Calculated properties

D022 TaPt3 [I4/mmm]
functional: r2SCAN with the coupling to phonons
Sommerfeld constant γ from r2SCAN: 3.90 mJ/(mol K²)

Ti4GeSi7 [I212121]
functional: r2SCAN with the coupling to phonons
Sommerfeld constant γ from r2SCAN: 13.52 mJ/(mol K²)